When CdNiO₂ (space group P3m1) is calculated with PBE (remark: another spin order may be lower), the magnetic moment per formula unit is 2.01 μB.

We ran r2SCAN on CaYCo10 (space group P6/mmm) and found that its magnetic moment per formula unit is 16.71 μB.

We ran r2SCAN+rVV10 on Y5In2O2 (space group Imma) and found that its magnetic moment per formula unit is 0.00 μB.

We ran r2SCAN on Cs₁₄Cu₁₁O₁₃ (space group C2) (remark: the magnetic order is undecided) and found that its magnetic moment per formula unit is 1.00 μB.

When clinopyroxene CaFeGe₂O₆ is calculated with r2SCAN+U, the magnetic moment per formula unit is 0.00 μB.

When Eu2IrAl3 (space group P63/mmc) is calculated with PBE+U (remark: another spin order may be lower), the magnetic moment per formula unit is 14.42 μB.

We ran r2SCAN+rVV10 on Ru₂Pd₃Sb₅ (space group C2/m) and found that its magnetic moment per formula unit is 0.00 μB.

We ran r2SCAN on Ti₈C₄N₃ (space group C2/m) and found that its magnetic moment per formula unit is 0.00 μB.

We ran PBE on cristobalite-type boron orthophosphate (space group I4̄) and found that its magnetic moment per formula unit is 0.00 μB.

We ran r2SCAN+U on Na₂SrUBr₈ (space group P2/m) and found that its magnetic moment per formula unit is 2.00 μB.

We ran revPBE on MnTe2 (space group Pa-3) (remark: other calculations of this phase find no net moment) and found that its magnetic moment per formula unit is 3.25 μB.

When TbNiGe (space group I4₁md) is calculated with r2SCAN (remark: 4f moments left out), the magnetic moment per formula unit is 0.00 μB.

When ScHf2Co3 (space group P4/mmm) is calculated with r2SCAN, the magnetic moment per formula unit is 2.14 μB.

When Sc4BN5 (space group Cc) is calculated with r2SCAN, the magnetic moment per formula unit is 0.00 μB.

We ran r2SCAN+rVV10 on cubic perovskite RbUO₃ and found that its magnetic moment per formula unit is 0.00 μB.

We ran r2SCAN+U+rVV10 on Mn₂FeWO₆ (space group P1) and found that its magnetic moment per formula unit is 0.00 μB.